AlCu in Pmmn, #59 / PBE / volume of the unit cell: 54.68 Å³ / number of atoms in the cell: 4 / volume per atom: 13.67 Å³
Sc2CaSi2 in P4mm, #99 / PBE / unit-cell volume (5 atoms): 149.4 Å³
In7HfV7O28(CO4) in Cm / PBEsol / cell volume V: 1261 Å³ / number of formula units Z: 2
BaSCNCl in P21/m, #11 / HSE06 / cell volume V: 239.3 Å³ / number of atoms in the cell: 10